Ga<sub>3</sub>Co (P4<sub>2</sub>/mnm, tetragonal); r2SCAN; rms displacement along one axis at 298 K (Co) 0.067 Å; rms displacement along one axis at 298 K (Ga) 0.112 Å
4H-Ag (P6<sub>3</sub>/mmc, hexagonal), Hf on a lattice site (site 1 of 2), on 1 of 36 sublattice sites; r2SCAN; lattice constant a 2.912 Å; lattice constant c 9.477 Å; mean distance from the doped site to its 12 nearest neighbours 2.913 Å; change in volume per atom 0.470 %
Lu5BiSe4 (Immm); optB88-vdW; density of states within about 0.2 eV of the Fermi level 0.436 states/eV per atom
ZnCuLa (Pnma, orthorhombic); r2SCAN; reflectance (450 nm) 54 %; reflectance (550 nm) 62 %; reflectance (633 nm) 63 %; reflectance (650 nm) 64 %